Computed values

RbThSe4 (space group Cmmm)
functional: r2SCAN+rVV10
net magnetization: 0.0 μB per atom

Li₃Cu₃P₂ (space group R3m)
functional: PBE
net magnetization: 0.0 μB per atom

NaLaTcO₄ (space group Aem2)
functional: r²SCAN
net magnetization: 0.0 μB per atom

ZnBeTe2 (space group Pna21)
functional: HSE06
net magnetization: 0.0 μB per atom

Gd₃Pd₂N₃ (space group I4/mmm)
functional: PBE
net magnetization: 2.6 μB per atom

orthorhombic PrNiO₃
functional: r²SCAN
remark: 4f moments left out
net magnetization: 0.2 μB per atom

Zr₂Ir₇Ge (space group I4/mmm)
functional: PBE
net magnetization: 0.0 μB per atom

ThSi2-type barium digermanide (space group I4₁/amd)
functional: r2SCAN+rVV10
net magnetization: 0.0 μB per atom

MoCuGa₄ (space group I4/mmm)
functional: r²SCAN
net magnetization: 0.0 μB per atom

LuAgF₄ (space group P6̄)
functional: HSE06
net magnetization: 0.0 μB per atom

AcZnAsO (space group P4/nmm)
functional: r²SCAN
net magnetization: 0.0 μB per atom

NbIrSn (space group Pnma)
functional: r²SCAN
net magnetization: 0.0 μB per atom

K₃Au₄Zn₅ (space group R3m)
functional: r2SCAN+rVV10
net magnetization: 0.0 μB per atom

Cl2·2H2O (space group C2)
functional: r2SCAN+D4
net magnetization: 0.0 μB per atom

CsSnF₅ (space group P4/mmm)
functional: PBE0
net magnetization: 0.0 μB per atom

TlLaSe₄ (space group P4/nbm)
functional: r²SCAN
net magnetization: 0.0 μB per atom

ZrMnAuIn (space group P4mm), (110) slab, 4.9-Å-thick slab
functional: PBE
net magnetization: 0.7 μB per atom

TiTaCo2 (space group Fm-3m)
functional: PBE
net magnetization: 0.0 μB per atom

VMn₂Sb₃ (space group P6₃/mcm)
functional: r²SCAN
net magnetization: 1.6 μB per atom

NaLaGeI₃Br₃ (space group P3)
functional: PBE
net magnetization: 0.0 μB per atom

nickel bromide (space group R3̄m)
functional: r2SCAN+rVV10
net magnetization: 0.0 μB per atom

lithium gallium hydride (space group I4̄2m)
functional: r2SCAN+rVV10
net magnetization: 0.0 μB per atom

Na₃VO₃S (space group R3c)
functional: r²SCAN
net magnetization: 0.0 μB per atom

Mo₂S (space group P4/nmm)
functional: r2SCAN+rVV10
net magnetization: 0.0 μB per atom

TiNi₂Sn (space group Fm3̄m), using the ScNi₂Sn cell parameters
functional: LDA
net magnetization: 0.0 μB per atom

CuB₆S₃ (space group R3̄)
functional: r²SCAN
net magnetization: 0.0 μB per atom

TiMoRu2As2 (space group R3m)
functional: r²SCAN
net magnetization: 0.0 μB per atom

manganese disulfide (space group Pnnm)
functional: r2SCAN+rVV10
net magnetization: 0.0 μB per atom

In₂Nb₃S₆ (space group R32)
functional: r2SCAN+rVV10
net magnetization: 0.0 μB per atom

Ti2NbO2N3 (space group C2/m)
functional: r²SCAN
net magnetization: 0.0 μB per atom

NbW₃ (space group P4/mmm)
functional: r²SCAN
net magnetization: 0.0 μB per atom

Zn₂(HCO₂)₃(OH) (space group P1)
functional: r²SCAN
net magnetization: 0.0 μB per atom